ordered Mo0.5W0.5Co2Ni [Cmmm, no. 65], under biaxial strain of -1.2% in the (010) plane by DFT-PBEsol -> DOS near E_F (about ±0.2 eV) 1.188 states/eV per atom, E_strained − E_unstrained 3.965 meV per atom, mean in-plane stress (negative in compression) -4.817 GPa
NaMgSb [P4/nmm, no. 129], under uniaxial strain of -2% in the [110] direction by DFT-PBEsol -> calculated minimum direct band gap 1.120 eV